DFT results

compound	space group	method	remark	result
CdCu$_2$GeTe$_4$	I$\bar{4}$2m, tetragonal	r2SCAN with spin–orbit coupling	The undoped crystal's own electrons and holes change the coefficient by 10 μV/K or more up to 10¹⁹ per cm³ at 300 K, up to 10²⁰ at 600 K and up to 10²⁰ at 900 K, and the second set's often at heavier doping and lower temperature too. Those values, of which some even have their sign reversed, hang on the gap, and on giving electrons and holes the same relaxation time. r2SCAN usually makes a gap too narrow. HSE06 gives these bands a gap of 0.48 eV	intrinsic σ/τ at room temperature 0.90 ×10¹⁸ per Ω m s; intrinsic σ/τ at 600 K 2.8 ×10¹⁸ per Ω m s; intrinsic σ/τ at 900 K 5.3 ×10¹⁸ per Ω m s
Ga$_4$HgP$_4$Se	R3m, rhombohedral	HSE06 with spin–orbit coupling	-	intrinsic σ/τ at 900 K 0.00032 ×10¹⁸ per Ω m s
MgCaSrAs$_2$	Cmc2$_1$, orthorhombic	r2SCAN with spin–orbit coupling	-	intrinsic a-axis conductivity per unit relaxation time (σ$_a$/τ) at T = 600 K 2.5e-05 ×10¹⁸ per Ω m s; intrinsic a-axis conductivity per unit relaxation time (σ$_a$/τ) at T = 900 K 0.0029 ×10¹⁸ per Ω m s; intrinsic σ/τ along b at 600 K 7.4e-06 ×10¹⁸ per Ω m s; intrinsic σ/τ along b at 900 K 0.00081 ×10¹⁸ per Ω m s; undoped electrical conductivity over relaxation time along the c axis at 600 K 1.9e-05 ×10¹⁸ per Ω m s; undoped electrical conductivity over relaxation time along the c axis at 900 K 0.0019 ×10¹⁸ per Ω m s
Bi$_3$Mg$_3$La	R$\bar{3}$, rhombohedral	r2SCAN with spin–orbit coupling	The undoped crystal's own electrons and holes change the coefficient by 10 μV/K or more up to 10¹⁸ per cm³ at 600 K and up to 10¹⁹ at 900 K, and the second set's often at heavier doping and lower temperature too. Those values hang on the gap, and on giving electrons and holes the same relaxation time. r2SCAN usually makes a gap too narrow. HSE06 gives these bands a gap of 0.48 eV	intrinsic σ/τ at room temperature 0.00015 ×10¹⁸ per Ω m s; intrinsic σ/τ at 600 K 0.069 ×10¹⁸ per Ω m s; intrinsic σ/τ at 900 K 0.63 ×10¹⁸ per Ω m s
GaCdSbS	R3m, rhombohedral	HSE06 with spin–orbit coupling	-	intrinsic σ/τ at 600 K 0.0029 ×10¹⁸ per Ω m s; intrinsic σ/τ at 900 K 0.048 ×10¹⁸ per Ω m s
SnAlSe$_2$	I4/mcm, tetragonal	HSE06 with spin–orbit coupling	-	intrinsic a-axis conductivity per unit relaxation time (σ$_a$/τ) at room temperature 90 ×10¹⁸ per Ω m s; intrinsic a-axis conductivity per unit relaxation time (σ$_a$/τ) at T = 600 K 91 ×10¹⁸ per Ω m s; intrinsic a-axis conductivity per unit relaxation time (σ$_a$/τ) at T = 900 K 90 ×10¹⁸ per Ω m s; undoped electrical conductivity over relaxation time along the c axis at room temperature 600 ×10¹⁸ per Ω m s; undoped electrical conductivity over relaxation time along the c axis at 600 K 590 ×10¹⁸ per Ω m s; undoped electrical conductivity over relaxation time along the c axis at 900 K 590 ×10¹⁸ per Ω m s
CdIn2SnAs4	I-42m	HSE06 with spin–orbit coupling	-	intrinsic a-axis conductivity per unit relaxation time (σ$_a$/τ) at room temperature 0.0025 ×10¹⁸ per Ω m s; intrinsic a-axis conductivity per unit relaxation time (σ$_a$/τ) at T = 600 K 0.13 ×10¹⁸ per Ω m s; intrinsic a-axis conductivity per unit relaxation time (σ$_a$/τ) at T = 900 K 0.56 ×10¹⁸ per Ω m s; undoped electrical conductivity over relaxation time along the c axis at room temperature 0.0028 ×10¹⁸ per Ω m s; undoped electrical conductivity over relaxation time along the c axis at 600 K 0.14 ×10¹⁸ per Ω m s; undoped electrical conductivity over relaxation time along the c axis at 900 K 0.60 ×10¹⁸ per Ω m s
Bi$_4$PbTe$_7$	P$\bar{3}$m1, trigonal	r2SCAN with spin–orbit coupling	The undoped crystal's own electrons and holes change the coefficient by 10 μV/K or more up to 10¹⁹ per cm³ at 300 K, up to 10²⁰ at 600 K and up to 10²⁰ at 900 K, and the second set's often at heavier doping and lower temperature too. Those values hang on the gap, and on giving electrons and holes the same relaxation time. r2SCAN usually makes a gap too narrow. HSE06 gives these bands a gap of 0.07 eV	intrinsic σ/τ at room temperature 0.45 ×10¹⁸ per Ω m s; intrinsic σ/τ at 600 K 2.5 ×10¹⁸ per Ω m s; intrinsic σ/τ at 900 K 5.1 ×10¹⁸ per Ω m s